## Ba6Sr12Ca intermetallic [R-3, no. 148]
r²SCAN results
quadrupole coupling size (Ca): 0.646 MHz
highest NQR line (Ca): 0.139 MHz

## NbRh2Al intermetallic, film with its surfaces parallel to the (110) planes, ca. 8 Å thick, outermost aluminum exchanged for tin
HSE results
work function: 4.4 eV

## β-tin(II) tetraborate, point defect Va_B, Wyckoff position 4b at (0.25, 0.82, 0.91)
HSE results
transition level above valence band (+1/0): 0.23 eV
transition level below conduction band (+1/0): 4.57 eV
transition level above valence band (0/-1): 0.57 eV
transition level below conduction band (0/-1): 4.22 eV
transition level above valence band (-1/-2): 0.88 eV
transition level below conduction band (-1/-2): 3.92 eV

## Ag2BiAlS4 [Pmn21]
r²SCAN results
electrons per atom (filled shells, Ag 4d): 9.8
band centre from the valence band top (filled shells, Ag 4d): -2.87 eV
electrons per atom (filled shells, Bi 6s): 1.9
band centre from the valence band top (filled shells, Bi 6s): -10.50 eV
electrons per atom (filled shells, Bi 6p): 2.2
electrons per atom (filled shells, Al 3p): 1.6